First-principles data

tetragonal As$_{2}$CoRhSr (No. 119), (100)-oriented surface, 5.9 Å slab by PBEsol+DMFT → electronic heat capacity coefficient γ 14.720 mJ/(mol K²)
D022 Pt$_{3}$V, -0.75% (100) biaxial strain by PBEsol+DMFT → electronic heat capacity coefficient γ 16.096 mJ/(mol K²)
NbNiAs (Pnma), (001) surface, 7.2 Å film by PBEsol+DMFT → electronic heat capacity coefficient γ 5.706 mJ/(mol K²)
tetragonal GaTiZnZr (No. 119) by PBEsol+DMFT → electronic heat capacity coefficient γ 9.456 mJ/(mol K²)
tetragonal CoRe$_{2}$Zn (No. 99), in the Mn$_{2}$CoZn lattice by PBEsol+DMFT → electronic heat capacity coefficient γ 15.524 mJ/(mol K²)
PdCuO2 (C2/m) by PBEsol+DMFT → electronic heat capacity coefficient γ 2.140 mJ/(mol K²)
rhombohedral HgSe$_{2}$Ti (No. 160) by PBEsol+DMFT → electronic heat capacity coefficient γ 3.288 mJ/(mol K²)
Nb4ZnAlC2 (P-6m2) by PBEsol+DMFT → electronic heat capacity coefficient γ 9.216 mJ/(mol K²)